First-principles data

monoclinic AlGeMn4Sn (No. 8); r2SCAN; volume of the unit cell (Z = 6): 669.5 Å³